Computed values

Formula, Symmetry, Theory, Elastic tensor component C11 [GPa], Elastic tensor component C12 [GPa], Elastic tensor component C13 [GPa], Elastic tensor component C22 [GPa], Elastic tensor component C23 [GPa], Elastic tensor component C33 [GPa]
BaTa(PO4)2, C2/m, r²SCAN, 80.5, 51.5, 29.2, 150, 85.6, 110